Compound, Symmetry, Theory, Magnetic moment [μB/formula unit]
Y5Rh2Pd, "I4/mcm, no. 140", r2SCAN, 0.60